Simulation summary

Co₂NiPdAl₄ (space group No. 166) was studied in r2SCAN, where its magnetization M equals 0.31 Bohr magnetons per atom.
Within r2SCAN, TiTaInC (space group No. 164) is found to have an E_form of -0.64 eV/atom.
Cr₄TiSe₈ (space group No. 164) was studied in r2SCAN (remark: metallic, and in good metals electrons carry most of the heat), where its Pugh's ratio B/G equals 1.39, its compressional wave velocity equals 4.20 km/s, its transverse sound velocity equals 2.55 km/s, its average sound velocity equals 2.82 km/s, its Debye temperature T_D equals 305 K and its glass limit of κ_lat equals 0.68 W/(m·K).
MgRuO₄ (space group No. 30) was studied in HSE06 (remark: doubtful: it relaxed to a cell whose proportions differ from the given one's by over 8%), where its lowest zone-center optical phonon frequency (negative if imaginary) equals 152.8 cm^-1.
PtPd₂Tl (space group No. 123) was studied in rMS-RPBEl, where its calculated energy gap equals 0.00 eV.
Within PBEsol, Mg₂Hg₂ZnTe₅ (space group No. 160) is found to have a lowest zone-center optical phonon frequency (negative if imaginary) of 15.95 cm^-1.
L10 PdZn (space group No. 123) was studied in r2SCAN, where its λ_ep⟨(ħω)²⟩ in r²SCAN, including any correction for spin–orbit coupling equals 44 meV² and its logarithmic average phonon frequency ω_log equals 13.2 meV.
Interstitial aluminum in AlTaO₄ (space group No. 12) (under the most favorable growth conditions for the defect) was studied in r²SCAN with HSE06 band edges, where its defect formation energy at the valence band maximum (q = +3) equals -7.45 eV, its defect formation energy at the valence band maximum (q = +2) equals -4.30 eV, its defect formation energy at the valence band maximum (q = +1) equals -0.42 eV, its defect formation energy at the valence band maximum (q = 0) equals 4.87 eV and its defect formation energy at the valence band maximum (q = -1) equals 9.81 eV.
Within r²SCAN+U, Y₂FeAlO₆ (space group No. 14) (T/K = 600) is found to have a κ_L of 3.8 W/(m·K), an isotope-pure lattice thermal conductivity (LTC) of 3.8 W/(m·K), a phonon thermal conductivity κ_ph in grains of size 100 nm of 3.1 W/(m·K), a phonon thermal diffusivity D_ph of 1.1 mm²/s, a C_V per unit volume of 3.56 MJ/(m³ K) and a heat-capacity-weighted anharmonic linewidth (% of frequency) of 4.2.
HfTiAg₂ (space group No. 25) (superlattice with 3/3 periodicity) was studied in PBEsol, where its mean atomic volume equals 17.6 Å³/atom.
PtGeO₄ (space group No. 10) was studied in r2SCAN, where its band-gap shift per unit pressure equals 52.8 meV/GPa, its calculated volumetric deformation potential of the energy gap equals -12.7 eV, its calculated a_V (lowest direct gap) equals -13.9 eV and its hydrostatic bulk modulus equals 241 GPa.
In2AsP (space group I-42d) was studied in GW (G₀W₀@r²SCAN), where its calculated smallest valence-to-conduction band separation at the same k-point equals 0.89 eV, its Z(VBM) equals 0.74, its QP weight at the CBM equals 0.76, its calculated energy gap including spin-orbit interaction equals 0.83 eV and its calculated direct gap E_g,dir with spin-orbit coupling included equals 0.83 eV.
Within r²SCAN+U+rVV10, Cu₃NiCl₈ (space group No. 12) is found to have a m_e* of 3.30 m_e.
Within r²SCAN with HSE06 band edges, carbon on the nitrogen site in Na₂Li(NH₂)₃ (space group No. 84) (8k position, (x, y, z) = (0.2, 0.72, 0.34), host decomposition products as atomic reservoirs) is found to have a formation energy (E_F = E_g/2) of 2.40 eV.
Within r²SCAN with HSE06 band edges, VPd2 on GaSb(110) (remark: this method failed its lab check) is found to have an n-type Schottky barrier of 0.40 eV and a p-type Schottky barrier of 0.14 eV.
SrMg₂In (space group No. 129) was studied in r2SCAN, where its unscreened intraband plasma energy equals 4.16 eV, its lowest of the three principal unscreened plasma energies equals 1.72 eV, its lowest plasmon energy equals 10.28 eV, its localised surface plasmon Q factor (−ε_1/ε_2) for 633 nm light equals 0.50, its solar absorptance at zero transmittance equals 32 % and its T_lum (film thickness 10 nm) equals 25 %.
Cs₂TiCl₄IBr (space group No. 107) was studied in r2SCAN, where its reciprocal of the direction-averaged inverse hole effective mass equals 1.053 m_e.
Rb₃ScSb₂Se₆ (space group No. 12) was studied in r²SCAN+rVV10, where its electric field gradient (EFG) V_zz at scandium nuclei equals 0.77 ×10²¹ V/m², its EFG asymmetry (Sc) equals 0.18, its modulus of the scandium nuclear quadrupole coupling e²Qq/h equals 4.11 MHz, its highest zero-field quadrupole resonance frequency of the Sc nuclei equals 0.879 MHz, its electric field gradient (EFG) V_zz at antimony nuclei equals -0.94 ×10²¹ V/m² and its EFG asymmetry (Sb) equals 0.04.
Within r²SCAN+U, LiCd₂CrF₈ (space group No. 65) is found to have a μ_0M_s of 0.22 T.
Within HSE06 with spin–orbit coupling, Nb2O3 (space group R-3) (remark: The electrons are so heavy that they may hop rather than move in bands, which the calculation assumes) is found to have an intrinsic electrical conductivity in the a direction divided by the relaxation time at 300 K of 0.00054 ×10¹⁸ per Ω m s, an intrinsic electrical conductivity in the a direction divided by the relaxation time at 600 K of 0.14 ×10¹⁸ per Ω m s, an intrinsic electrical conductivity in the a direction divided by the relaxation time at 900 K of 0.93 ×10¹⁸ per Ω m s, an intrinsic c-axis conductivity normalised by the relaxation time τ at 300 K of 0.00037 ×10¹⁸ per Ω m s, an intrinsic c-axis conductivity normalised by the relaxation time τ at 600 K of 0.090 ×10¹⁸ per Ω m s and an intrinsic c-axis conductivity normalised by the relaxation time τ at 900 K of 0.62 ×10¹⁸ per Ω m s.
Within r2SCAN, RbTl₂Rh₃F₁₂ (space group No. 166) is found to have an E_form of -2.02 eV/atom.
calciotantite (CaTa₄O₁₁) was studied in r²SCAN+rVV10, where its E_form equals -3.25 eV/atom.
Within HSE06, PrHoH₂Br₄ (space group No. 187) (remark: 4f levels left out) is found to have a calculated energy gap of 4.35 eV.
Within r²SCAN with HSE06 band edges, a vacant oxygen site in Sr₄Cu₂O₇ (space group No. 14) (site multiplicity 4, Wyckoff letter e, coordinates 0.0 0.51 0.77) (remark: further charges may be stable) is found to have a zero-phonon line energy E_ZPL for capture of a hole by the defect with charge 0 of 1.28 eV, a Franck–Condon shift for hole capture at charge 0 of 0.29 eV, an average phonon energy for hole capture in charge state 0 of 45 meV, a lower limit on the Huang–Rhys factor for hole capture by a center of charge 0 of 6.4, a classical hole capture barrier from the configuration coordinate diagram (initial charge 0) of 0.84 eV and a peak emission energy E_em for hole capture at charge 0 (if radiative) of 0.99 eV.